DFT results

r2SCAN+rVV10 predicts that SnSeS (No. 186) has a dNN(Sn–S) of 2.60 Å and a dNN(Sn–Se) of 2.68 Å. r2SCAN+rVV10 gives La3YSc3Se8 (R-3m) a R(450 nm) of 16 %, a R(550 nm) of 9 %, a R(633 nm) of 13 % and a R(650 nm) of 14 %.